formula, space group, theory, remark, result
GaIr2, P2/m, r²SCAN, -, energy above the convex hull 32 meV/atom; cohesive energy of the solid 5.96 eV atom⁻¹; N(E_F) 0.44 per eV per atom; unenhanced Sommerfeld coefficient γ 3.12 mJ/(mol K²); crystal density 17.89 g/cc; formation energy per atom including spin-orbit coupling -0.245 eV atom⁻¹
MnO5S, Pnma, r²SCAN+U, -, heat capacity at constant volume (50 K) 12.6 J/(mol K); heat capacity at constant volume (100 K) 39.9 J/(mol K); heat capacity at constant volume (200 K) 84.0 J/(mol K); heat capacity at constant volume (298 K) 111.3 J/(mol K); heat capacity at constant volume (600 K) 149.8 J/(mol K); heat capacity at constant volume (1000 K) 164.5 J/(mol K)
Ni5Co2Fe, Pbam, r²SCAN, -, energy above the convex hull 50 meV/atom; cohesive energy of the solid 4.70 eV atom⁻¹; N(E_F) 0.86 per eV per atom; unenhanced Sommerfeld coefficient γ 16.24 mJ/(mol K²); crystal density 9.01 g/cc
amorphous As17Ge14Se57Te12, -, r²SCAN+rVV10, a learned potential made the glass, vibrational entropy (300 K) 5.06 k_B per atom; zero-point energy (ZPE) 26.1 meV/atom
LiPuCo2P2, P-3m1, r²SCAN, -, energy above the convex hull 10 meV/atom; cohesive energy of the solid 4.36 eV atom⁻¹; N(E_F) 0.42 per eV per atom; unenhanced Sommerfeld coefficient γ 6.00 mJ/(mol K²); crystal density 8.82 g/cc; formation energy per atom including spin-orbit coupling -0.852 eV atom⁻¹
Sn2InPt2PdY3, Amm2, r²SCAN, -, energy above the convex hull 0.0 meV/atom; cohesive energy of the solid 5.19 eV atom⁻¹; N(E_F) 0.36 per eV per atom; unenhanced Sommerfeld coefficient γ 7.65 mJ/(mol K²); crystal density 9.53 g/cc; formation energy per atom including spin-orbit coupling -1.099 eV atom⁻¹
AlNbCN, C2/m, PBEsol+DMFT, -, electronic specific heat coefficient 2.748 mJ/(mol K²)
PtYCa2, P4mm, r²SCAN, -, energy above the convex hull 97 meV/atom; cohesive energy of the solid 4.09 eV atom⁻¹; N(E_F) 0.62 per eV per atom; unenhanced Sommerfeld coefficient γ 5.80 mJ/(mol K²); crystal density 4.96 g/cc; formation energy per atom including spin-orbit coupling -0.581 eV atom⁻¹